Calculated properties

compound & symmetry & theory & remark & result \\
\hline
orthorhombic Ti$_{3}$Ta$_{18}$Nb$_{3}$Hg$_{5}$Cd & Cmm2 & r2SCAN & - & total magnetic moment 0.00 μB per formula unit \\
monoclinic FeRu$_{2}$Co$_{3}$Ni$_{6}$ & Cm & AM05 & another spin order may be lower & net moment per formula unit 9.71 μB \\
Ti2PtAl3 & P63/mmc & LDA & doubtful & total magnetic moment 0.00 μB per formula unit \\
MgLa2FeS6 & R-3 & HSE06 & another spin order may be lower & total moment μ$_{tot}$ 0.64 μB per formula unit \\
orthorhombic Pt$_{5}$In$_{12}$ & Cmmm & PBE & - & total spin moment 0.00 μB/formula unit \\
orthorhombic Ti$_{4}$CuN$_{2}$ & Cmcm & r2SCAN & - & total moment μ$_{tot}$ 0.00 μB per formula unit \\
monoclinic TiVPtTe$_{6}$ & Cm & HSE06+D3(BJ) & another spin order may be lower & net magnetic moment 1.81 μB per formula unit \\
CuSb2F12 & P-1 & r²SCAN+U+rVV10 & - & total spin moment 0.00 μB per formula unit \\
GdCr2Ge2 & I4/mmm & PBEsol+U & - & net moment 7.04 μB/formula unit \\
orthorhombic MgCo$_{2}$Mn$_{2}$O$_{8}$ & Imm2 & r²SCAN+U & - & net magnetic moment per f.u. 0.00 Bohr magnetons \\
orthorhombic LaMgNi$_{2}$ & Pmma & r2SCAN & - & magnetic moment 0.00 μB per formula unit \\
tetragonal TaMoCo$_{6}$ & P4/mmm & LDA & doubtful & total spin moment per formula unit 0.00 μB \\